Formula; Symmetry; Theory; Magnetisation [T]
Cs2HgUCl6; P21/m; r2SCAN+rVV10; 0.065
bloedite-type Na₂Fe(SO₄)₂·4H₂O; -; r2SCAN+U; 0.19